We ran PBEsol, harmonic on the thallium indium chloride Tl3InCl6 in R-3 and found that its ratio of the lowest phonon gap's upper edge to its lower (1 if there is no gap) by PBEsol is 1.12, its zero-point energy by PBEsol is 19.4 meV per atom and its vibrational entropy at 298 K by PBEsol is 498 J/(mol K).